{"formula": "Im-3m Fe(100) on Fm-3m LaBi(100)", "xc": "r²SCAN+rVV10", "ideal work of separation [J m-2]": 1.43, "smallest cross-interface atomic separation [Å]": 2.73, "ΔΦ (Fe relative to LaBi) [eV]": -0.0297}
{"formula": "tetragonal CaMoO₄(001) on top of cubic CaO(100)", "xc": "r²SCAN+rVV10", "ideal work of separation [J m-2]": 0.511, "smallest cross-interface atomic separation [Å]": 2.31, "interface dipole barrier [eV]": 1.06}
{"formula": "trigonal TiSe₂(0001) on top of rhombohedral Ni₃C(101̄4)", "xc": "r²SCAN+rVV10", "ideal work of separation [J m-2]": 1.77, "smallest cross-interface atomic separation [Å]": 2.19, "ΔΦ (TiSe₂ relative to Ni₃C) [eV]": 1.04}
{"formula": "orthorhombic FeAl₆(001) on top of hexagonal MoTe₂(0001)", "xc": "r²SCAN+rVV10", "remark": "this method failed a lab check: work of separation", "ideal work of separation [J m-2]": 0.57}
{"formula": "orthorhombic MoP₂(010) on top of monoclinic As₂Te₃(100)", "xc": "r²SCAN+rVV10", "remark": "this method failed a lab check: work of separation", "ideal work of separation [J m-2]": 0.33}
{"formula": "tetragonal Zr₃GeO₈(101) on top of cubic ScPdSb(110)", "xc": "r²SCAN+rVV10", "ideal work of separation [J m-2]": 1.52, "smallest cross-interface atomic separation [Å]": 2.04}
{"formula": "I4/mmm WSi2(001) on I4/mmm Ba4Sb2O(001)", "xc": "r²SCAN+rVV10", "remark": "this method failed a lab check: work of separation", "ideal work of separation [J m-2]": 0.93}
{"formula": "P-6m2 MoP(0001) on Cm ScAl3N4(010) [wurtzite (11-20)]", "xc": "r²SCAN+rVV10", "remark": "this method failed a lab check: work of separation", "ideal work of separation [J m-2]": 3.20}
{"formula": "tetragonal MgH₂(110) on top of hexagonal YCuO₂(112̄2)", "xc": "r²SCAN+rVV10", "ideal work of separation [J m-2]": 1.21, "smallest cross-interface atomic separation [Å]": 1.98, "interface dipole barrier [eV]": 0.77}
{"formula": "D03 LaMg₃(100) on top of cubic RuSi(100)", "xc": "r²SCAN+rVV10", "remark": "this method failed a lab check: work of separation", "ideal work of separation [J m-2]": 2.74}
{"formula": "hexagonal GaS(0001) on top of cubic GaSb(110)", "xc": "r²SCAN+rVV10", "ideal work of separation [J m-2]": 0.184, "smallest cross-interface atomic separation [Å]": 3.61, "interface dipole barrier [eV]": -0.0179}
{"formula": "Au(001)/WSi₂(110) (molybdenum disilicide type) interface", "xc": "r²SCAN+rVV10", "ideal work of separation [J m-2]": 2.64, "adhesion work (no more than twice the surface energy of the metal) [J m-2]": 2.64, "interfacial separation [Å]": 2.10}
{"formula": "tetragonal AlInAs₂(100) [zincblende (110)] on top of hexagonal MoTe₂(0001), fit 2", "xc": "r²SCAN+rVV10", "ideal work of separation [J m-2]": 0.252, "smallest cross-interface atomic separation [Å]": 3.48, "interface dipole barrier [eV]": 0.0805}
{"formula": "P63/mmc Mg(0001) on Pm-3m VTc(111)", "xc": "r²SCAN+rVV10", "ideal work of separation [J m-2]": 2.91, "smallest cross-interface atomic separation [Å]": 2.65, "ΔΦ (Mg relative to VTc) [eV]": -0.29}
{"formula": "Pm-3m Ni3Si(100) on Fm-3m TiC(100)", "xc": "r²SCAN+rVV10", "ideal work of separation [J m-2]": 3.65, "smallest cross-interface atomic separation [Å]": 1.90, "ΔΦ (Ni₃Si relative to TiC) [eV]": 0.397}
{"formula": "cubic TiN(100) on top of tetragonal Ba₂CaWO₆(110)", "xc": "r²SCAN+rVV10", "remark": "this method failed a lab check: work of separation", "ideal work of separation [J m-2]": 2.31}
{"formula": "cubic CaTe(100) on top of cubic ScNiSb(110)", "xc": "r²SCAN+rVV10", "ideal work of separation [J m-2]": 0.81, "smallest cross-interface atomic separation [Å]": 2.73, "interface dipole barrier [eV]": -0.75}